Simulation summary

r²SCAN+rVV10 run on Tl₂IrI₂Br₄ (space group C2/m) finished: unit cell volume = 562.3 Å³, number of atoms in the cell = 18, volume per atom = 31.24 Å³
SCAN+rVV10 run on Bi2In2Te5S (space group Pm) finished: unit cell volume (10 atoms) = 311.4 Å³, volume per atom = 31.14 Å³